Simulation summary

r²SCAN gives Cu₂U₃Se₇ in P6₃, hexagonal a hole mass (in the ab plane) of 1.2 m_e and a hole mass (along c) of 0.52 m_e.

r²SCAN with HSE06 band edges gives La vacancy in fergusonite LaNbO4 in C2/c (in the growth that favours it most) a formation energy with Fermi level in mid gap of 1.91 eV.

r²SCAN+rVV10 predicts that Ag₂PS₅ in Cm, monoclinic has an elastic constant (C11) of 18.0 GPa, an elastic constant (C12) of 8.1 GPa, an elastic constant (C13) of 12.7 GPa, an elastic constant (C22) of 93.6 GPa, an elastic constant (C23) of 33.4 GPa and an elastic constant (C33) of 56.9 GPa.

GGA-PBEsol predicts that a Ge substitutional on As (site 1 of 3) in AgSn₂As₃ in Cc, monoclinic (on 1 of 18 sublattice sites) has a substitution energy of 0.3 eV.